DFT results

Compound, Space group, System, Theory, "Work of adhesion to the (0001) sapphire surface by machine-learned force field (MLFF-optimised structure, not DFT-optimised) [J/m2]"
cubic WTi2Hf, F-43m, partner: sapphire(0001), "a learned potential, on a structure that it relaxed and DFT didn't", 3.36